DFT results

* Na2Mn2Fe(PO4)3 in C2: r2SCAN+U E_form -2.41 eV per atom
* Zn-Pd-Ni-In compound ZnPdNiIn in F-43m: SOGGA11 E_form -0.32 eV per atom